| Formula | Symmetry | Theory | Absorption cross section per particle volume (C_abs/V) for a small sphere immersed in water, 400 to 700 nm [μm²/μm³] | Absorption cross section per particle volume (C_abs/V) for a small sphere immersed in water, 700 to 1350 nm [μm²/μm³] |
|---|---|---|---|---|
| TaCuZn | I4mm | r²SCAN | 17 | 6.3 |
| Lu5Pb3 | #193 | r²SCAN | 13 | 4.1 |
| ordered Hf2BiAs0.5P0.5 | #164 | r²SCAN | 11 | 5.8 |
| Sc2TiNbN4 | #10 | r²SCAN | 39 | 5.0 |
| Rh3PtZn4 | #166 | r²SCAN | 19 | 7.3 |
| Zr3ZnAl3 | #12 | r²SCAN | 14 | 6.3 |
| Nb3WB4 | #6 | r²SCAN | 13 | 5.3 |
| NiRu3P2 | #26 | r²SCAN | 12 | 4.8 |
| Ca2YHfP4 | P2/m | r²SCAN | 20 | 8.7 |
| TaV5Ir2 | #115 | r²SCAN | 9.9 | 2.8 |
| Y2Rh4In3 | #64 | r²SCAN | 18 | 5.0 |
| Sc2ZrNiAg2Al3 | #38 | r²SCAN | 17 | 5.8 |